First-principles data

Ni2ZrSnO6 (R3) by r²SCAN+U => energy above hull 51 meV/atom, density 6.27 g/cm³, formation energy with spin-orbit coupling -2.182 eV/atom
YGaTe3 (Ama2) by r²SCAN+rVV10 => energy above hull 55 meV/atom, cohesive energy 3.96 eV/atom, density 5.04 g/cm³, formation energy with spin-orbit coupling -0.971 eV/atom
KNaFe2Cl6 (C2/c) by r²SCAN+U+rVV10 => energy above hull 54 meV/atom, density 2.50 g/cm³
Sr6Bi3P (P21/c) by r²SCAN+rVV10 => energy above hull 54 meV/atom, cohesive energy 3.40 eV/atom, density 4.93 g/cm³, formation energy with spin-orbit coupling -1.103 eV/atom
UHSe (P-6m2) by r2SCAN meta-GGA => energy above hull 0.0 meV/atom, cohesive energy 4.69 eV/atom, density 9.68 g/cm³, formation energy with spin-orbit coupling -1.218 eV/atom
C12H10N4O3 (P-1) by r²SCAN+rVV10 => energy above hull 306 meV/atom, cohesive energy 5.08 eV/atom, density 1.58 g/cm³
KVBrCl4 (C2/m) by r²SCAN+U+rVV10 => energy above hull 85 meV/atom, density 2.65 g/cm³
BaSn2VCl8 (P-1) by r²SCAN+U+rVV10 => energy above hull 52 meV/atom, density 3.74 g/cm³, formation energy with spin-orbit coupling -1.659 eV/atom
K2CeBiS4 (P2/m) by r²SCAN+rVV10 => energy above hull 1 meV/atom, cohesive energy 4.18 eV/atom, density 4.21 g/cm³, formation energy with spin-orbit coupling -1.505 eV/atom
C6H4CaN2O5 (P21/c) by r²SCAN+rVV10 => energy above hull 193 meV/atom, cohesive energy 5.41 eV/atom, density 1.95 g/cm³
C15H11AgCl3N5O3 (P-1) by r²SCAN+rVV10 => energy above hull 462 meV/atom, cohesive energy 4.78 eV/atom, density 2.06 g/cm³
K3LiU3S8 (R-3m) by r²SCAN+rVV10 => energy above hull 33 meV/atom, cohesive energy 4.84 eV/atom, density 4.49 g/cm³, formation energy with spin-orbit coupling -1.714 eV/atom
La5CuS8 (I-4) by r2SCAN meta-GGA => energy above hull 103 meV/atom, cohesive energy 5.55 eV/atom, density 5.13 g/cm³
LiBa4Sb3O12 (Im-3m) by r2SCAN meta-GGA => energy above hull 0.0 meV/atom, cohesive energy 4.95 eV/atom, density 6.61 g/cm³, formation energy with spin-orbit coupling -2.376 eV/atom
Li4NI (Pbcm) by r2SCAN meta-GGA => energy above hull 28 meV/atom, cohesive energy 2.81 eV/atom, density 2.59 g/cm³, formation energy with spin-orbit coupling -0.749 eV/atom
beta′-As2Te3 by r²SCAN+rVV10 => energy above hull 16 meV/atom, cohesive energy 2.72 eV/atom, density 6.18 g/cm³, formation energy with spin-orbit coupling 0.012 eV/atom [experiment: As2Te3 (C2/m): cohesive energy 2.64 eV per atom (heats of formation), formation enthalpy -9 kcal/mol (298 K); As2Te3 (monoclinic, C2/m): density 6.25 g/cm³]
Rb3BiNp2O9 (P-3m1) by r2SCAN meta-GGA => energy above hull 16 meV/atom, cohesive energy 5.11 eV/atom, density 7.36 g/cm³, formation energy with spin-orbit coupling -2.517 eV/atom
Li4Mn2Ti3V3O16 (P1) by r²SCAN+U => energy above hull 46 meV/atom, density 3.90 g/cm³
Cs3AuTe2 (R-3c) by r²SCAN+rVV10 => energy above hull 0.0 meV/atom, cohesive energy 2.88 eV/atom, density 4.65 g/cm³, formation energy with spin-orbit coupling -1.013 eV/atom
V2Cl3F (C2/m) by r²SCAN+U+rVV10 => energy above hull 52 meV/atom, density 2.98 g/cm³
TlP2 (P21/c) by r²SCAN+rVV10 => energy above hull 7 meV/atom, cohesive energy 3.20 eV/atom, density 5.82 g/cm³, formation energy with spin-orbit coupling -0.022 eV/atom
TlCu(SeO4)(OH) (P21/m) by r2SCAN meta-GGA => energy above hull 0.0 meV/atom, cohesive energy 3.64 eV/atom, density 5.75 g/cm³, formation energy with spin-orbit coupling -0.839 eV/atom
Ca2Mg(PO4)2·2H2O (P-1) by r2SCAN meta-GGA => energy above hull 0.0 meV/atom, cohesive energy 5.09 eV/atom, density 2.97 g/cm³ [experiment: density 2.955 g/cm³ (collinsite, single crystal, calculated from X-ray cell)]
Sm2CoScO6 (P21/c) by r²SCAN+U (remark: 4f levels left out) => energy above hull 1 meV/atom, density 7.20 g/cm³
Mg6GeO8 (Fm-3m) by r2SCAN meta-GGA => energy above hull 11 meV/atom, cohesive energy 5.23 eV/atom, density 3.90 g/cm³
CaSbF5 (Pbcm) by r2SCAN meta-GGA => energy above hull 12 meV/atom, cohesive energy 4.51 eV/atom, density 4.41 g/cm³, formation energy with spin-orbit coupling -3.218 eV/atom
Cs2NaSmBr6 (Fm-3m) by r²SCAN+rVV10 (remark: 4f levels left out) => energy above hull 0.0 meV/atom, density 4.22 g/cm³
Sr2CuO2(CO3) (I-42m) by r2SCAN meta-GGA => energy above hull 31 meV/atom, cohesive energy 5.46 eV/atom, density 4.79 g/cm³
RbCeTeS (R3m) by r²SCAN+rVV10 => energy above hull 28 meV/atom, cohesive energy 4.56 eV/atom, density 4.66 g/cm³, formation energy with spin-orbit coupling -1.864 eV/atom
MgP3O9 (Cc) by r2SCAN meta-GGA => energy above hull 100 meV/atom, cohesive energy 5.16 eV/atom, density 2.63 g/cm³
CsIrHBr6 (P1) by r²SCAN+rVV10 => energy above hull 85 meV/atom, cohesive energy 2.82 eV/atom, density 4.75 g/cm³, formation energy with spin-orbit coupling -0.654 eV/atom
Tl4ScBr7 (C2/m) by r²SCAN+rVV10 => energy above hull 50 meV/atom, cohesive energy 3.26 eV/atom, density 5.96 g/cm³, formation energy with spin-orbit coupling -1.200 eV/atom